Simulation summary

r2SCAN+rVV10 run on monoclinic TlAuPaTe4 (space group P2_1/m) finished: distance to the convex hull = 32 meV atom⁻¹, cohesive energy of the solid = 3.85 eV per atom, N(EF) = 0.23 per eV per atom, γ_band = 3.78 mJ/(mol K²), theoretical density = 8.86 g cm⁻³, formation enthalpy with spin-orbit coupling = -0.552 eV per atom
r2SCAN run on tetragonal Ta3Ir4Al (space group P4/mmm) finished: distance to the convex hull = 6 meV atom⁻¹, cohesive energy of the solid = 7.77 eV per atom, N(EF) = 0.57 per eV per atom, γ_band = 10.80 mJ/(mol K²), theoretical density = 18.25 g cm⁻³, formation enthalpy with spin-orbit coupling = -0.766 eV per atom
r2SCAN run on monoclinic Rh7SnBi2Te2 (space group C2/m) finished: distance to the convex hull = 74 meV atom⁻¹, cohesive energy of the solid = 4.44 eV per atom, N(EF) = 0.55 per eV per atom, γ_band = 15.5 mJ/(mol K²), theoretical density = 10.55 g cm⁻³, formation enthalpy with spin-orbit coupling = -0.211 eV per atom
r2SCAN run on monoclinic La6PtAu2N (space group P2_1/c) finished: distance to the convex hull = 54 meV atom⁻¹, cohesive energy of the solid = 5.01 eV per atom, N(EF) = 0.76 per eV per atom, γ_band = 17.8 mJ/(mol K²), theoretical density = 8.39 g cm⁻³, formation enthalpy with spin-orbit coupling = -0.921 eV per atom
r2SCAN run on tetragonal U2RuPt3Si4 (space group P-4m2) finished: distance to the convex hull = 0.0 meV atom⁻¹, cohesive energy of the solid = 6.25 eV per atom, N(EF) = 0.32 per eV per atom, γ_band = 7.4 mJ/(mol K²), theoretical density = 12.34 g cm⁻³, formation enthalpy with spin-orbit coupling = -0.952 eV per atom
r2SCAN run on rhombohedral Sr2Mg7 (space group R-3m) finished: distance to the convex hull = 14 meV atom⁻¹, cohesive energy of the solid = 1.80 eV per atom, N(EF) = 0.55 per eV per atom, γ_band = 11.61 mJ/(mol K²), theoretical density = 2.19 g cm⁻³
r2SCAN run on orthorhombic Fe5Pd (space group Cmmm) finished: distance to the convex hull = 29 meV atom⁻¹, cohesive energy of the solid = 4.59 eV per atom, N(EF) = 0.58 per eV per atom, γ_band = 8.16 mJ/(mol K²), theoretical density = 8.52 g cm⁻³
r2SCAN run on tetragonal Tb2Pd2Sn (space group P4/mbm) (remark: 4f levels left out) finished: distance to the convex hull = 0.0 meV atom⁻¹, N(EF) = 0.50 per eV per atom, γ_band = 5.95 mJ/(mol K²), theoretical density = 9.84 g cm⁻³, formation enthalpy with spin-orbit coupling = -0.986 eV per atom
r2SCAN run on hexagonal Y3Mg3PdSi2 (space group P-62m) finished: distance to the convex hull = 0.0 meV atom⁻¹, cohesive energy of the solid = 4.16 eV per atom, N(EF) = 0.32 per eV per atom, γ_band = 6.75 mJ/(mol K²), theoretical density = 4.31 g cm⁻³
r2SCAN+rVV10 run on monoclinic NiMn2Se3 (space group P2_1/m) finished: distance to the convex hull = 104 meV atom⁻¹, cohesive energy of the solid = 3.96 eV per atom, N(EF) = 0.37 per eV per atom, γ_band = 5.16 mJ/(mol K²), theoretical density = 5.81 g cm⁻³
r2SCAN run on cubic Y12Pd6In (space group Im-3) finished: distance to the convex hull = 16 meV atom⁻¹, cohesive energy of the solid = 4.68 eV per atom, N(EF) = 0.81 per eV per atom, γ_band = 36.3 mJ/(mol K²), theoretical density = 6.09 g cm⁻³
r2SCAN run on WC-type ZrSe (space group P-6m2) finished: distance to the convex hull = 0.0 meV atom⁻¹, cohesive energy of the solid = 5.66 eV per atom, N(EF) = 0.08 per eV per atom, γ_band = 0.38 mJ/(mol K²), theoretical density = 7.02 g cm⁻³